Simulation summary

rhombohedral InGa (R-3m) by PBEsol => unit-cell volume (hexagonal axes, 6 atoms) 131.2 Å³